orthorhombic YPdGa [Pnma]; r2SCAN; imaginary part of the interband dielectric function at 0.5 eV 82; imaginary part of the interband dielectric function at 0.75 eV 59; imaginary part of the interband dielectric function at 1 eV 33; imaginary part of the interband dielectric function at 1.25 eV 26; imaginary part of the interband dielectric function at 1.5 eV 19; imaginary part of the interband dielectric function at 2 eV 12
AgGa8Al2 [P4/mmm]; r2SCAN; imaginary part of the interband dielectric function at 0.5 eV 148; imaginary part of the interband dielectric function at 0.75 eV 106; imaginary part of the interband dielectric function at 1 eV 91; imaginary part of the interband dielectric function at 1.25 eV 81; imaginary part of the interband dielectric function at 1.5 eV 68; imaginary part of the interband dielectric function at 2 eV 27
rhombohedral Pd3AuSb8 [R-3]; r2SCAN; imaginary part of the interband dielectric function at 0.5 eV 42; imaginary part of the interband dielectric function at 0.75 eV 25; imaginary part of the interband dielectric function at 1 eV 30; imaginary part of the interband dielectric function at 1.25 eV 49; imaginary part of the interband dielectric function at 1.5 eV 41; imaginary part of the interband dielectric function at 2 eV 36
orthorhombic AgAuAl [Cmcm]; r2SCAN; imaginary part of the interband dielectric function at 0.5 eV 57; imaginary part of the interband dielectric function at 0.75 eV 35; imaginary part of the interband dielectric function at 1 eV 21; imaginary part of the interband dielectric function at 1.25 eV 17; imaginary part of the interband dielectric function at 1.5 eV 19; imaginary part of the interband dielectric function at 2 eV 19
cubic SrAu4Sb [F-43m]; r2SCAN; imaginary part of the interband dielectric function at 0.5 eV 0.44; imaginary part of the interband dielectric function at 0.75 eV 25; imaginary part of the interband dielectric function at 1 eV 21; imaginary part of the interband dielectric function at 1.25 eV 25; imaginary part of the interband dielectric function at 1.5 eV 35; imaginary part of the interband dielectric function at 2 eV 22
orthorhombic CoRh2Al8 [Immm]; r2SCAN; imaginary part of the interband dielectric function at 0.5 eV 50; imaginary part of the interband dielectric function at 0.75 eV 39; imaginary part of the interband dielectric function at 1 eV 29; imaginary part of the interband dielectric function at 1.25 eV 24; imaginary part of the interband dielectric function at 1.5 eV 23; imaginary part of the interband dielectric function at 2 eV 17
Zr6CoZn2 [P-62m]; r2SCAN; imaginary part of the interband dielectric function at 0.5 eV 91; imaginary part of the interband dielectric function at 0.75 eV 52; imaginary part of the interband dielectric function at 1 eV 41; imaginary part of the interband dielectric function at 1.25 eV 29; imaginary part of the interband dielectric function at 1.5 eV 25; imaginary part of the interband dielectric function at 2 eV 24
TiNb5Rh6 [Immm]; r2SCAN; imaginary part of the interband dielectric function at 0.5 eV 79; imaginary part of the interband dielectric function at 0.75 eV 71; imaginary part of the interband dielectric function at 1 eV 60; imaginary part of the interband dielectric function at 1.25 eV 54; imaginary part of the interband dielectric function at 1.5 eV 44; imaginary part of the interband dielectric function at 2 eV 28